Cs3Rb3Bi2 in P3m1, under biaxial strain of -1.6% in the (0001) plane by GGA-PBEsol => volume 51 Å³ per atom
PrSF in P4/nmm by r2SCAN+SOC => undoped conductivity over relaxation time (900 K) 0.00030 ×10¹⁸ per Ω m s
LaIrPtAl2 in P4/nmm by r²SCAN (remark: metallic, and in good metals electrons carry most of the heat) => bulk over shear modulus 3.06, longitudinal sound speed 4.34 km/s, transverse sound speed 2.07 km/s, mean sound speed 2.33 km/s, Debye temperature 259 K, minimum lattice thermal conductivity 0.66 W/(m K)
V4Rh5Pt4 in I4/m by r²SCAN => field gradient Vzz (V) 0.81 ×10²¹ V/m², field gradient's asymmetry (V) 0.59, quadrupole coupling size (V) 1.02 MHz, highest NQR line (V) 0.210 MHz
Rb2SrAg2H6 in R-3m by r2SCAN shifted to the HSE06 gap => onset of direct absorption at 1 per μm 3.22 eV, calculated onset above band gap 0.39 eV, onset of direct absorption at 10 per μm 4.07 eV, direct absorption at 589 nm 0.00 per μm, efficiency of an ideal solar cell 0.5 μm thick by direct absorption 2.3 %
Nb3Ru in Pm-3n, -0.5% uniaxial strain along [111] by PET-OMAD-S (machine-learned potential) => energy relative to the unstrained cell 0.196 meV/atom, uniaxial stress, positive in tension -0.774 GPa
HfNb2Pd in P4mm by r²SCAN => formation energy -0.2 eV per atom
TbOs2Si2 in I4/mmm by r²SCAN => states at the Fermi level per eV per atom of its element (Tb 5d) 0.55, states at the Fermi level per eV per atom of its element (Os 5d) 0.68, states at the Fermi level per eV per atom of its element (Si 3p) 0.15
Ca3PdSn3Ge2 in P-62m by HSE => calculated band gap 0.0 eV
Pt4Cd3Al in P4/mmm by r²SCAN => mean Bader basin volume (Pt) 20.5 Å³, mean Bader basin volume (Cd) 14.7 Å³, mean Bader basin volume (Al) 4.5 Å³
Ba2MgCu3Sn4 in P-4m2 by r²SCAN => states at the Fermi level per eV per atom of its element (Ba 5d) 0.43, states at the Fermi level per eV per atom of its element (Cu 3d) 0.15, states at the Fermi level per eV per atom of its element (Sn 5s) 0.046, states at the Fermi level per eV per atom of its element (Sn 5p) 0.63
(101)-oriented B19 MoPt surface, outermost layer Mo, subsurface Pt by r²SCAN => outer atoms move out from slab middle (Mo) -0.22 Å
Cs2EuV4O12 in P4/mmm by r²SCAN => volume 18 Å³ per atom
Li4AgBr5 in R3m by GGA-PBEsol => mean electron effective mass 0.44 electron masses
CsKZrSe3 in C2/c by r2SCAN+rVV10 => mean Bader basin volume (Cs) 41.2 Å³, mean Bader basin volume (K) 22.3 Å³, mean Bader basin volume (Zr) 15.1 Å³, mean Bader basin volume (Se) 42.7 Å³
(100)-oriented BaSrSnSe4 surface in Ama2, outermost layer half a layer of Ba, subsurface Se, from the bulk band edges by HSE => surface ionization energy 5.1 eV
Au3O2(CO3)2 in P2_1/c by r²SCAN => energy above hull 30 meV/atom, cohesive energy 4.38 eV/atom, density 6.95 g/cm³, formation energy with spin-orbit coupling -0.687 eV/atom
Ni4Ag2Si7 in C2/m by r²SCAN => resistivity times mean free path along worst axis 58.3 ×10⁻¹⁶ Ω m²
ZnSiP in C2/m, p-type conduction by HSE06+SOC => Seebeck coefficient at 300 K (doping 1e+18 per cm³) 386 μV/K, Seebeck coefficient at 300 K (doping 1e+19 per cm³) 197 μV/K, Seebeck coefficient at 300 K (doping 1e+20 per cm³) 62 μV/K
Ca2Pd2Pt6P in Amm2 by r²SCAN => interband ε2 (0.5 eV) 87, interband ε2 (0.75 eV) 52, interband ε2 (1 eV) 38, interband ε2 (1.25 eV) 34, interband ε2 (1.5 eV) 32, interband ε2 (2 eV) 22
NiMnTi2O6 in R3 by HSE => sizes of the largest moments within atomic spheres (Mn) 4.16 μB, sizes of the largest moments within atomic spheres (Ni) 1.72 μB
Ba2HfVO6 in I4/mmm by r2SCAN+U => mean Bader basin volume (Ba) 20.9 Å³, mean Bader basin volume (Hf) 9.8 Å³, mean Bader basin volume (V) 7.0 Å³, mean Bader basin volume (O) 12.6 Å³
FeIrAl2 in P4/mmm by r²SCAN => net magnetic moment 0.0 μB per atom
Si0.69Mg0.31O1.69 glass by r²SCAN (remark: a learned potential made the glass) => static dielectric constant 5.502
CoNiGeAs in Pmn2_1 by r2SCAN+rVV10 => formation energy -0.2 eV per atom
P63/mmc CuScO2(10-10) on I-42d CuPN2(110) by r2SCAN+rVV10 with HSE06 band edges => valence offset (film less substrate) -0.16 eV, conduction offset (film less substrate) 0.20 eV
MgZnSe2 in P3m1 by r2SCAN+rVV10 => energy above hull 33 meV/atom, cohesive energy 3.34 eV/atom, density 4.24 g/cm³
Cu2CdGeSe2S2 in C2 by r²SCAN => bulk modulus 70 GPa
Ca2Si in Fm-3m by r²SCAN => mean Bader basin volume (Ca) 17.1 Å³, mean Bader basin volume (Si) 57.6 Å³
pyrite PtP2, point defect N_P, at the chemical potential limit most favorable to the defect by r2SCAN with HSE06 band edges => formation energy with Fermi level at valence band top (charge 0) 2.41 eV
GeSe in R-3m by G0W0 with spin-orbit coupling => calculated band gap 0.5 eV [observed: GeSe (orthorhombic, Pnma): band gap = 1.16 eV]
Zn11GaSn in C2/m by r²SCAN => colour CIELAB (L*) 95, colour CIELAB (a*) 0.00, colour CIELAB (b*) 0.00, colour CIELAB (C*) 0.00